Computed values

## LaPt5 [P6/mmm]
r2SCAN meta-GGA results
colour parameter L*: 84
redness (a*): -3
CIE b*: 5
CIE 1976 a,b chroma: 6

## Ga<sub>2</sub>RuY<sub>6</sub> [#189]
r2SCAN meta-GGA results
colour parameter L*: 73
redness (a*): 0.00
CIE b*: -2
CIE 1976 a,b chroma: 3

## WMo2Cr [P4/mmm]
r2SCAN meta-GGA results
colour parameter L*: 82
redness (a*): -2
CIE b*: 1
CIE 1976 a,b chroma: 2

## EuAuIn2 [Cmcm]
r2SCAN meta-GGA results
colour parameter L*: 80
redness (a*): -1
CIE b*: -1
CIE 1976 a,b chroma: 1